Task: estimate the DFT-PBE result for rhombohedral LaAlO3 [R-3c].
Answer: volume of the conventional unit cell (hexagonal axes) 336.3 Å³ and number of atoms in the cell 30

Q: What does r2SCAN+rVV10 give for Au2 Ba3 O1 [Cmcm]?
A: The volume of the conventional unit cell (Z = 4) is 739.0 Å³.

Task: estimate the DFT (LDA) result for Hg3 S5 Zn2 [I-4m2].
Answer: volume of the conventional unit cell 446.1 Å³, number of formula units Z 2 and volume per atom 22.31 Å³

Task: estimate the PET-OMat-S (machine-learned potential) result for Hf4RhPd [Cmmm].
Answer: volume of the conventional unit cell (Z = 2) 229.8 Å³ and volume per atom 19.15 Å³

Task: estimate the r2SCAN+rVV10 result for As1 Cu1 In1 O5 [P-1].
Answer: volume of the conventional unit cell (32 atoms) 386.6 Å³

Task: estimate the r2SCAN+rVV10 result for Cs1 Sb4 Sn1 Ta3 [P6/mmm].
Answer: volume of the conventional unit cell 264.2 Å³, number of formula units Z 1 and volume per atom 29.35 Å³

Task: estimate the DFT (LDA) result for Ge2 Ni1 Pd1 [Pmc21].
Answer: volume of the conventional unit cell (8 atoms) 112.7 Å³

Task: estimate the r2SCAN+U+rVV10 result for LiMnSi2O6 [Cmc21].
Answer: volume of the conventional unit cell 433.6 Å³ and number of formula units Z 4

Q: What does DFT (LDA) give for SiPb [Iba2]?
A: The volume of the conventional unit cell (16 atoms) is 401.3 Å³ and the volume per atom is 25.08 Å³.

Task: estimate the DFT-r2SCAN result for In1 Nb2 O8 Sc1 [P2].
Answer: volume of the conventional unit cell (Z = 1) 142.9 Å³ and volume per atom 11.91 Å³

Q: What does MS0 give for AuCu3-type TmIn3?
A: The volume of the conventional unit cell (4 atoms) is 95.14 Å³.

Task: estimate the DFT-r2SCAN result for Ge2 Mg3 Y2 [P-1].
Answer: volume of the conventional unit cell 158.4 Å³ and number of formula units Z 1

Task: estimate the DFT-HSE06 result for Ge1 Sc1 Zr1 [P4/nmm].
Answer: volume of the conventional unit cell (6 atoms) 125.2 Å³

Q: What does DFT-r2SCAN give for Ba1 Ge1 Pd1 [P213]?
A: The volume of the conventional unit cell is 315.2 Å³, the number of atoms in the cell is 12 and the volume per atom is 26.27 Å³.

Q: What does r2SCAN+SOC give for Cu1 V1 [Cmmm]?
A: The volume of the conventional unit cell is 99.80 Å³, the number of formula units Z is 4 and the volume per atom is 12.47 Å³.

Task: estimate the DFT-HSE06 result for Ba7 Cu8 Ir1 O48 Si16 [P1].
Answer: volume of the conventional unit cell 1114 Å³ and number of atoms in the cell 80